Computed values

r2SCAN gives monoclinic Pd6Pt2Al (#12) a free-carrier plasma frequency of 5.03 eV, a vF,rms of 3.43 ×10⁵ m/s, a ρ0 × λ of 7.92 ×10⁻¹⁶ Ω m², a min. plasma freq. of 3.76 eV, a ħω_p (max) of 5.87 eV and a ρ × λ (best axis) of 5.81 ×10⁻¹⁶ Ω m².